Within SCAN, Mg3HgS4 (P-43m) is found to have a unit cell volume of 186.4 Å³, a number of formula units Z of 1 and a volume per atom of 23.30 Å³.
Within DFT-r2SCAN, MnGaSi (P4/nmm, no. 129) is found to have a volume of the conventional unit cell of 72.41 Å³, a number of formula units Z of 2 and a volume per atom of 12.07 Å³.
Within r2SCAN+D3(BJ)-ATM, CdCu3O4 (P3m1, no. 156) (remark: doubtful) is found to have a cell volume V of 98.22 Å³ and a number of formula units Z of 1.
Within PET-OMat-S (machine-learned potential), Co4AlSi3Ge4 (I-42m, no. 121) is found to have a cell volume V (24 atoms) of 341.7 Å³.